Simulation summary

- CdRuPAs (space group R3m): PET-OMAD-S (machine-learned potential) cell volume V (hexagonal axes, Z = 3) 252.4 Å³
- HfZrTi₂O₈ (space group P-4m2): LDA+U cell volume V 121.4 Å³, number of formula units Z 1
- Co₃NiCu₂In₂ (space group Fmmm): r2SCAN meta-GGA cell volume V (32 atoms) 430.6 Å³
- Cs₂K₂CdP₂ (space group R-3m): mBEEF cell volume V (hexagonal axes) 878.9 Å³, number of atoms in the cell 21
- ScTi2NiCu2Al3 (space group Amm2): r2SCAN meta-GGA cell volume V 270.4 Å³, number of formula units Z 2, volume per atom 15.02 Å³
- Si₃P₄ (space group P6₃/m): DFT (PBE) cell volume V 304.8 Å³, number of atoms in the cell 14
- rhombohedral ZnIn2S4 (space group R3m): r2SCAN+rVV10 cell volume V (hexagonal axes, Z = 3) 472.1 Å³
- AcMgGa₂ (space group Pnma): r2SCAN meta-GGA cell volume V 403.7 Å³, number of formula units Z 4
- RbAl(SeO4)2 (space group C2/m): r2SCAN meta-GGA cell volume V 383.8 Å³, number of formula units Z 2
- CsNbO₃ (space group R3m): HSE06 hybrid DFT cell volume V (hexagonal axes, 15 atoms) 231.7 Å³, volume per atom 15.45 Å³
- Si₂CO₂ (space group P2₁): r2SCAN+rVV10 cell volume V (80 atoms) 934.4 Å³
- LuIn2Bi2As (space group P-6m2): DFT-LDA cell volume V (6 atoms) 208.2 Å³
- CsSbCl6 (space group R-3): PET-OMat-S (machine-learned potential) cell volume V (hexagonal axes, 24 atoms) 832.5 Å³
- HfRuNiAl (space group F-43m): PET-OMat-S (machine-learned potential) cell volume V (16 atoms) 236.8 Å³, volume per atom 14.80 Å³
- K₂U₂TiSe₆ (space group C2/m): r2SCAN+rVV10 cell volume V 657.8 Å³, number of atoms in the cell 22
- MgGePb₂N₄ (space group Fmm2): PET-OMat-S (machine-learned potential) cell volume V 512.8 Å³, number of formula units Z 4